Simulation summary

At the r2SCAN level, AcCdIO6 (P312) shows a DOS effective mass m_d* of the conduction band of 0.49 m0, a conduction band effective density of states N_c at room temperature of 8.6e+18 cm⁻³, an energy separation between the two lowest conduction bands of 3.08 eV, a hole effective mass m_p* of 6.3 m0, a hole density-of-states effective mass of 12 m0 and a N_V (300 K) of 1.1e+21 cm⁻³. According to r2SCAN+U, CrF6Li2Sn (P1) has a DOS effective mass m_d* of the conduction band of 2.4 m0, a conduction band effective density of states N_c at room temperature of 9.5e+19 cm⁻³, a splitting between the lowest CB and the next like-spin CB of 0.19 eV, a hole density-of-states effective mass of 24 m0, a N_V (300 K) of 3e+21 cm⁻³ and a valence-band separation E_v1 − E_v2 within the VBM spin channel of 0.45 eV. According to r2SCAN+U, Al3CrO6 (R3) has a DOS effective mass m_d* of the conduction band of 19 m0, a conduction band effective density of states N_c at room temperature of 2.1e+21 cm⁻³, a splitting between the lowest CB and the next like-spin CB of 0.04 eV, a hole effective mass m_p* of 10 m0, a hole density-of-states effective mass of 9.8 m0 and a N_V (300 K) of 7.7e+20 cm⁻³. According to r2SCAN+rVV10, NaTl3Np2S6 (C2/m) has a DOS effective mass m_d* of the conduction band of 6.0 m0, a conduction band effective density of states N_c at room temperature of 3.7e+20 cm⁻³, a splitting between the lowest CB and the next like-spin CB of 0.07 eV, a hole effective mass m_p* of 1.1 m0, a hole density-of-states effective mass of 1.4 m0 and a N_V (300 K) of 4.3e+19 cm⁻³. At the r2SCAN+rVV10 level, Br2Cl2CuK2 (Fmmm) shows a DOS effective mass m_d* of the conduction band of 7.2 m0, a conduction band effective density of states N_c at room temperature of 4.8e+20 cm⁻³, a splitting between the lowest CB and the next like-spin CB of 2.77 eV, a hole effective mass m_p* of 2.2 m0, a hole density-of-states effective mass of 6.1 m0 and a N_V (300 K) of 3.8e+20 cm⁻³. At the r2SCAN+rVV10 level, C5H10ClNO (P212121) shows a DOS effective mass m_d* of the conduction band of 5.9 m0, a conduction band effective density of states N_c at room temperature of 3.6e+20 cm⁻³, an energy separation between the two lowest conduction bands of 0.00 eV, a hole effective mass m_p* of 24 m0, a hole density-of-states effective mass of 16 m0 and a N_V (300 K) of 1.6e+21 cm⁻³. At the r2SCAN+rVV10 level, BiRb4S8Tb3 (R-3m) shows a DOS effective mass m_d* of the conduction band of 1.0 m0, a conduction band effective density of states N_c at room temperature of 2.6e+19 cm⁻³, an energy separation between the two lowest conduction bands of 0.00 eV, a hole effective mass m_p* of 1.5 m0, a hole density-of-states effective mass of 6.5 m0 and a N_V (300 K) of 4.1e+20 cm⁻³. At the r2SCAN+rVV10 level, C12H10N2O5Pb (Cc) shows a DOS effective mass m_d* of the conduction band of 8.6 m0, a conduction band effective density of states N_c at room temperature of 6.4e+20 cm⁻³, an energy separation between the two lowest conduction bands of 0.00 eV, a hole effective mass m_p* of 9.6 m0, a hole density-of-states effective mass of 8.0 m0 and a N_V (300 K) of 5.7e+20 cm⁻³. According to r2SCAN+rVV10, AgIIn2Po3 (Cm) has a DOS effective mass m_d* of the conduction band of 0.11 m0, a conduction band effective density of states N_c at room temperature of 9.4e+17 cm⁻³, an energy separation between the two lowest conduction bands of 0.65 eV, a hole effective mass m_p* of 0.45 m0, a hole density-of-states effective mass of 1.4 m0 and a N_V (300 K) of 4.2e+19 cm⁻³. According to r2SCAN+rVV10, Ga2NiS4 (P-3m1) has a DOS effective mass m_d* of the conduction band of 1.5 m0, a conduction band effective density of states N_c at room temperature of 4.7e+19 cm⁻³, a splitting between the lowest CB and the next like-spin CB of 0.00 eV, a hole effective mass m_p* of 1.1 m0, a hole density-of-states effective mass of 3.0 m0 and a N_V (300 K) of 1.3e+20 cm⁻³. According to r2SCAN+rVV10, S2Sr3Te (P-3m1) has a DOS effective mass m_d* of the conduction band of 1.0 m0, a conduction band effective density of states N_c at room temperature of 2.5e+19 cm⁻³, an energy separation between the two lowest conduction bands of 1.53 eV, a hole effective mass m_p* of 1.0 m0, a hole density-of-states effective mass of 1.8 m0 and a N_V (300 K) of 6.2e+19 cm⁻³. According to r2SCAN+rVV10, CdMgMnTe3 (P3m1) has a DOS effective mass m_d* of the conduction band of 1.7 m0, a conduction band effective density of states N_c at room temperature of 5.5e+19 cm⁻³, a splitting between the lowest CB and the next like-spin CB of 0.12 eV, a hole effective mass m_p* of 0.85 m0, a hole density-of-states effective mass of 1.7 m0 and a N_V (300 K) of 5.4e+19 cm⁻³. At the r2SCAN+rVV10 level, Ba2Np3Se8 (C2/m) shows a DOS effective mass m_d* of the conduction band of 22 m0, a conduction band effective density of states N_c at room temperature of 2.6e+21 cm⁻³, a splitting between the lowest CB and the next like-spin CB of 0.00 eV, a hole effective mass m_p* of 13 m0, a hole density-of-states effective mass of 7.1 m0 and a N_V (300 K) of 4.7e+20 cm⁻³. According to r2SCAN+rVV10, K2PbCl4 (Pbam) has a DOS effective mass m_d* of the conduction band of 1.8 m0, a conduction band effective density of states N_c at room temperature of 6.2e+19 cm⁻³, an energy separation between the two lowest conduction bands of 0.00 eV, a hole effective mass m_p* of 1.7 m0, a hole density-of-states effective mass of 1.9 m0 and a N_V (300 K) of 6.5e+19 cm⁻³. At the r2SCAN level, Ba3DyO6Rh (R-3c) shows a DOS effective mass m_d* of the conduction band of 8.1 m0, a conduction band effective density of states N_c at room temperature of 5.8e+20 cm⁻³ and an energy separation between the two lowest conduction bands of 0.00 eV. At the r2SCAN+rVV10 level, Br3HTl2 (C2/c) shows a DOS effective mass m_d* of the conduction band of 0.56 m0, a conduction band effective density of states N_c at room temperature of 1e+19 cm⁻³, an energy separation between the two lowest conduction bands of 0.36 eV, a hole effective mass m_p* of 0.59 m0, a hole density-of-states effective mass of 0.58 m0 and a N_V (300 K) of 1.1e+19 cm⁻³. According to r2SCAN, AmFr5O6 (C2/m) has a DOS effective mass m_d* of the conduction band of 5.1 m0, a conduction band effective density of states N_c at room temperature of 2.9e+20 cm⁻³, a splitting between the lowest CB and the next like-spin CB of 0.01 eV, a separation between the spin-up and spin-down conduction band minima of 0.97 eV, a hole effective mass m_p* of 9.2 m0 and a hole density-of-states effective mass of 6.1 m0. At the r2SCAN+rVV10 level, K4Ba2SnP4 (Cc) shows a DOS effective mass m_d* of the conduction band of 0.31 m0, a conduction band effective density of states N_c at room temperature of 4.3e+18 cm⁻³, an energy separation between the two lowest conduction bands of 0.84 eV, a hole effective mass m_p* of 3.3 m0, a hole density-of-states effective mass of 4.7 m0 and a N_V (300 K) of 2.5e+20 cm⁻³. At the r2SCAN+rVV10 level, AsCaCdPSr (Cmc2_1) shows a DOS effective mass m_d* of the conduction band of 0.58 m0, a conduction band effective density of states N_c at room temperature of 1.1e+19 cm⁻³, an energy separation between the two lowest conduction bands of 0.28 eV, a hole effective mass m_p* of 0.50 m0, a hole density-of-states effective mass of 0.65 m0 and a N_V (300 K) of 1.3e+19 cm⁻³. At the r2SCAN level, N2SrZr (P4/nmm) shows a DOS effective mass m_d* of the conduction band of 1.1 m0, a conduction band effective density of states N_c at room temperature of 2.9e+19 cm⁻³, an energy separation between the two lowest conduction bands of 0.89 eV, a hole effective mass m_p* of 0.69 m0, a hole density-of-states effective mass of 1.8 m0 and a N_V (300 K) of 6.2e+19 cm⁻³. According to r2SCAN+rVV10, C14H12BrNO (P-1) has a DOS effective mass m_d* of the conduction band of 6.1 m0, a conduction band effective density of states N_c at room temperature of 3.8e+20 cm⁻³, an energy separation between the two lowest conduction bands of 0.00 eV, a hole effective mass m_p* of 20 m0, a hole density-of-states effective mass of 12 m0 and a N_V (300 K) of 1.1e+21 cm⁻³. At the r2SCAN level, CN5O2Rb (Cc) shows a DOS effective mass m_d* of the conduction band of 18 m0, a conduction band effective density of states N_c at room temperature of 2e+21 cm⁻³, an energy separation between the two lowest conduction bands of 0.00 eV, a hole effective mass m_p* of 40 m0, a hole density-of-states effective mass of 27 m0 and a N_V (300 K) of 3.6e+21 cm⁻³. According to r2SCAN+U, Mn4O12P3Rb (Pnnm) has a DOS effective mass m_d* of the conduction band of 0.53 m0, a conduction band effective density of states N_c at room temperature of 9.5e+18 cm⁻³, a splitting between the lowest CB and the next like-spin CB of 0.28 eV, a hole effective mass m_p* of 5.9 m0, a hole density-of-states effective mass of 5.6 m0 and a N_V (300 K) of 3.3e+20 cm⁻³. At the r2SCAN+rVV10 level, Sb2TeS2 (C2/m) shows a DOS effective mass m_d* of the conduction band of 1.0 m0, a conduction band effective density of states N_c at room temperature of 2.6e+19 cm⁻³, an energy separation between the two lowest conduction bands of 0.64 eV, a hole effective mass m_p* of 0.77 m0, a hole density-of-states effective mass of 3.3 m0 and a N_V (300 K) of 1.5e+20 cm⁻³.